vanadium monoboride in Pnma, No. 62
functional: r²SCAN
B$_0$: 287 GPa

Ba$_2$ZnAsN in P2$_1$/m, No. 11
functional: r²SCAN + spin-orbit coupling
remark: The undoped crystal's own electrons and holes change the coefficient by 10 μV/K or more up to 10¹⁸ per cm³ at 900 K, and the second set's often at heavier doping and lower temperature too. Those values hang on the gap, and on giving electrons and holes the same relaxation time. r2SCAN usually makes a gap too narrow. HSE06 gives these bands a gap of 1.31 eV
S (undoped, τ ∝ 1/DOS, 600 K): 595 uV/K
S (undoped, τ ∝ 1/DOS, 900 K): 412 uV/K

Ba$_7$I$_2$F$_{12}$ in P-6, No. 174
functional: r²SCAN
E$_{ST}$ (electron): 0.18 eV
electron polaron level depth (E$_{CBM}$ − ε$_{pol}$): 1.39 eV

La3Ir2Zn3 in Cmcm
functional: r²SCAN
Im ε$_{inter}$ at ħω = 3 eV: 14
Im ε$_{inter}$ at ħω = 5 eV: 6.0

K$_2$MgTe$_2$ in Ibam, No. 72
functional: r²SCAN+rVV10
occupation n_3p per K atom: 6.0
occupied K 3p band center relative to the valence band maximum: -13.58 eV
occupation n_5s per Te atom: 1.8
occupied Te 5s band center relative to the valence band maximum: -9.55 eV
occupation n_5p per Te atom: 5.3
occupied Te 5p band center relative to the valence band maximum: -1.02 eV

NaRhPb$_2$ in Cmcm, No. 63, (010) face
functional: r²SCAN
WF: 3.08 eV

B1 lead telluride
functional: r²SCAN+D3
static dielectric constant: 320.0
observed: static permittivity = 400 (approximate)

ScV6Sn6 in P6/mmm
functional: r²SCAN
electronic density of states N(E$_F$) with SO coupling: 0.30 per eV per atom